{"compound": "AuInSe4", "space_group": "#12", "method": "HSE", "remark": "doubtful: it relaxed to a cell whose proportions differ from the given one's by over 8%", "unit cell volume [Å³]": 301.3, "number of atoms in the cell": 12}